Simulation summary

[r2SCAN+rVV10] C14H10Br2Cu2N4 (P21/c): effective mass of electrons = 2.20 m_0